- SrMn(SeO₄)₂ in R3̄: r2SCAN+U net magnetic moment μ 0.42 μB per atom
- Zn-Pr-Bi compound Zn₃PrBi₂ in P3̄m1, (0001) in-plane biaxial strain of +3.6%, no out-of-plane cell relaxation: DFT (PBEsol) net magnetic moment μ 0.42 μB per atom
- francium chromium vanadium fluoride (FrCrVF₆) in Imma: r2SCAN+U net magnetic moment μ 0.67 μB per atom
- Sc-Ga compound Sc₅Ga₃ in P6₃/mcm: PBE+D3 net magnetic moment μ 0.00 μB per atom
- praseodymium molybdenum nitride (PrMoN₃) in I4₁: r2SCAN meta-GGA (remark: 4f moments left out) net magnetic moment μ 0.00 μB per atom
- titanium iron nitride (TiFeN) in P4/nmm, ↑↑ spin arrangement: DFT (PBEsol) net magnetic moment μ 0.63 μB per atom
- Sc-Co-Ga compound ScCoGa₅ in P4/mmm: r2SCAN meta-GGA net magnetic moment μ 0.00 μB per atom
- cesium lithium plutonium bromide (CsLiPuBr₆) in P3̄1c: r2SCAN+rVV10 net magnetic moment μ 0.44 μB per atom
- chromic fluoride in R3̄c: r2SCAN+SOC net magnetic moment μ 0.75 μB per atom
- Ba9Sb3N2 in P-3m1: r2SCAN+rVV10 net magnetic moment μ 0.07 μB per atom
- sodium platinum antimonide (Na₂Pt₃Sb) in R3̄m: r2SCAN meta-GGA net magnetic moment μ 0.00 μB per atom
- LaMn₂GeSi in I4mm: HSE06 hybrid DFT net magnetic moment μ 1.66 μB per atom
- La₂(CN₂)₃ in C2/m: r2SCAN meta-GGA net magnetic moment μ 0.00 μB per atom
- RbFeNpN3 in P-1: r2SCAN meta-GGA net magnetic moment μ 0.00 μB per atom
- Ti-Co-Ir-Al compound TiCoIrAl in Pmmm: LAK net magnetic moment μ 0.25 μB per atom
- Mn3Se4 in P-1: r2SCAN meta-GGA net magnetic moment μ 0.00 μB per atom